{"compound": "HfGeSi2O8", "space_group": "P3m1", "method": "r2SCAN", "cell volume V [Å³]": 248.3, "number of atoms in the cell": 12, "volume per atom [Å³]": 20.69}
{"compound": "Bi4CuSnIr7Te3Se8", "space_group": "R3", "method": "r2SCAN", "volume of the unit cell (hexagonal axes) [Å³]": 1516, "number of atoms in the cell": 72}
{"compound": "MgHgSeTe", "space_group": "Cm", "method": "PBE", "unit cell volume [Å³]": 255.0, "number of formula units Z": 2, "volume per atom [Å³]": 31.87}
{"compound": "AuInAsCl", "space_group": "Pmn2_1", "method": "PBE", "cell volume (8 atoms) [Å³]": 196.4, "volume per atom [Å³]": 24.55}
{"compound": "K2MgHfO4 (potassium magnesium hafnium oxide)", "space_group": "C2/m", "method": "PBE", "unit-cell volume (16 atoms) [Å³]": 224.6}
{"compound": "SrF2 (strontium fluoride)", "space_group": "P4_2/mnm", "method": "PBE", "unit-cell volume (Z = 2) [Å³]": 120.5}
{"compound": "In6Se3Te2S", "space_group": "Cm", "method": "PBE+D3(BJ)", "cell volume V [Å³]": 741.4, "number of atoms in the cell": 24}
{"compound": "Zr-Pd compound Zr3Pd", "space_group": "Pm-3n", "method": "PBE", "unit cell volume (Z = 2) [Å³]": 165.0}
{"compound": "CsSnSbBr6", "space_group": "P312", "method": "PET-OMat-S (machine-learned potential)", "unit cell volume [Å³]": 407.0, "number of atoms in the cell": 9}
{"compound": "Li2EuGeS4", "space_group": "I-42m", "method": "vdW-DF-cx", "conventional cell volume [Å³]": 318.7, "number of formula units Z": 2}
{"compound": "GeSiC2", "space_group": "P-4m2", "method": "LDA", "unit cell volume [Å³]": 43.41, "number of formula units Z": 1}
{"compound": "AgHg2GaSe4", "space_group": "I-42m", "method": "SevenNet-l3i5 (machine-learned potential)", "unit cell volume [Å³]": 453.8, "number of atoms in the cell": 16}
{"compound": "VCl2", "space_group": "Pbcn", "method": "r2SCAN", "conventional cell volume (12 atoms) [Å³]": 247.7}
{"compound": "Ag3AsO3", "space_group": "R3c", "method": "LDA", "conventional cell volume (hexagonal axes, Z = 6) [Å³]": 559.5, "volume per atom [Å³]": 13.32}
{"compound": "W2SO5", "space_group": "P4mm", "method": "PBEsol", "remark": "doubtful: it relaxed to a cell whose proportions differ from the given one's by over 8%", "volume of the unit cell (Z = 1) [Å³]": 142.3, "volume per atom [Å³]": 17.79}
{"compound": "HgZnSe2 (mercury zinc selenide)", "space_group": "I-42d", "method": "HSE06", "volume of the unit cell [Å³]": 417.1, "number of formula units Z": 4}
{"compound": "In2PSb", "space_group": "P3m1", "method": "PET-MAD-S 1.6 (machine-learned potential)", "volume of the unit cell [Å³]": 120.5, "number of atoms in the cell": 4, "volume per atom [Å³]": 30.12}
{"compound": "MnW7O24 (manganese tungsten oxide)", "space_group": "P-1", "method": "r2SCAN+U", "unit cell volume (64 atoms) [Å³]": 839.0, "volume per atom [Å³]": 13.11}
{"compound": "V12RuGe3 (vanadium ruthenium germanide)", "space_group": "Pmmm", "method": "r2SCAN", "cell volume V (Z = 1) [Å³]": 212.3}
{"compound": "Co6Al5Ge", "space_group": "Cmmm", "method": "PBEsol", "unit cell volume [Å³]": 271.2, "number of atoms in the cell": 24}
{"compound": "CdHg3ZnSe5 (cadmium mercury zinc selenide)", "space_group": "Imm2", "method": "Stillinger-Weber (force field)", "volume of the unit cell [Å³]": 537.7, "number of formula units Z": 2}
{"compound": "Pt-Ga compound Pt3Ga", "space_group": "P6_3/mmc", "method": "r2SCAN", "unit-cell volume [Å³]": 120.0, "number of atoms in the cell": 8, "volume per atom [Å³]": 15.00}
{"compound": "Fe-Cu-Al compound FeCuAl", "space_group": "P4/nmm", "method": "PET-OMat-S (machine-learned potential)", "cell volume V [Å³]": 74.00, "number of atoms in the cell": 6}
{"compound": "SrMgRh2N2", "space_group": "P4/mmm", "method": "PET-OMAD-S (machine-learned potential)", "unit cell volume (6 atoms) [Å³]": 93.51, "volume per atom [Å³]": 15.59}
{"compound": "AcPtSb (actinium platinum antimonide)", "space_group": "F-43m", "method": "r2SCAN", "unit cell volume [Å³]": 348.0, "number of atoms in the cell": 12}
{"compound": "LaCuSb2 (lanthanum copper antimonide)", "space_group": "P4/nmm", "method": "r2SCAN+rVV10", "unit-cell volume [Å³]": 197.8, "number of formula units Z": 2, "volume per atom [Å³]": 24.73}
{"compound": "Sr3Sc2O6 (strontium scandium oxide)", "space_group": "I4/mmm", "method": "rigid-ion Morse (force field)", "unit-cell volume [Å³]": 340.1, "number of formula units Z": 2, "volume per atom [Å³]": 15.46}
{"compound": "rocksaline MgWN2", "method": "PET-OMAD-S (machine-learned potential)", "unit cell volume [Å³]": 77.11, "number of atoms in the cell": 8}
{"compound": "RuP (ruthenium phosphide)", "space_group": "Pnma", "method": "PBE", "volume of the conventional unit cell (8 atoms) [Å³]": 108.7, "volume per atom [Å³]": 13.59}
{"compound": "NH4CuCl2", "space_group": "I-4", "method": "r2SCAN+D4", "cell volume [Å³]": 186.1, "number of formula units Z": 2, "volume per atom [Å³]": 11.63}
{"compound": "YPd5Se (yttrium palladium selenide)", "space_group": "P4/mmm", "method": "r2SCAN", "unit cell volume [Å³]": 121.4, "number of atoms in the cell": 7}
{"compound": "Dy-Au-Al compound DyAu2Al2", "space_group": "P4/nmm", "method": "r2SCAN", "conventional cell volume (Z = 2) [Å³]": 193.4}